DFT results

Task: estimate the HSE06 hybrid DFT result for AgFeCl5 [C2/c].
Answer: computed Eg 1.02 eV

Q: What does optPBE-vdW give for Pt substituting for Ni (Pt_Ni) (next to 3 Ge) in La2Ni2GeSi [P-6m2] (1 in every 8 substituted)?
A: The substitution energy is -0.99 eV.

Task: estimate the r2SCAN meta-GGA result for CaCu2Sn [R-3m] (lattice parameters set to CaPd2Sn values).
Answer: softest optical mode frequency at q = 0 (negative if unstable) 37.01 cm⁻¹, phonon-limited basal-plane resistivity at 300 K 15.89 μΩ-cm, c-axis ρe-ph at 300 K 70.29 μΩ-cm, electron-phonon coupling constant λ 0.326 and mean free path le of conduction electrons at 300 K 11.45 nm

Task: estimate the r2SCAN with HSE06 band edges result for a Ca antisite on the Sc site (Ca_Sc) in double perovskite Ca2ScSbO6.
Answer: unpaired electron number in the q = +1 state 0.00, unpaired electron number in the q = 0 state 1 and unpaired electron number in the q = -1 state 0.00

Task: estimate the r2SCAN+U result for FeSbO2F2 [C2/c].
Answer: 2p orbital population per O atom (occupied states) 5.1, normalized first moment of the occupied O 2p projected density of states about the VBM -3.34 eV, 2p orbital population per F atom (occupied states) 5.7 and normalized first moment of the occupied F 2p projected density of states about the VBM -4.80 eV

Task: estimate the HSE06+SOC result for electrons in As2Se2S [R3m].
Answer: peak τ-scaled power factor σS²/τ at 300 K 23 ×10¹⁰ W/(m K² s), peak τ-scaled power factor σS²/τ at 600 K 61 ×10¹⁰ W/(m K² s) and peak τ-scaled power factor σS²/τ at 900 K 100 ×10¹⁰ W/(m K² s)

Q: What does r2SCAN meta-GGA give for a neutral Ni monovacancy (V_Ni) in Ni4B3 [C2/c] (8f site at (0.21, 0.43, 0.79), Ni-rich conditions)?
A: The unrelaxed formation energy E_f is 1.69 eV and the ΔM_net is 0.0 μ_B.

Q: What does r2SCAN+U give for Ca2TiVO6 [C2/m]?
A: The distance to the convex hull is 17 meV atom⁻¹ and the density is 4.15 g/cm^3.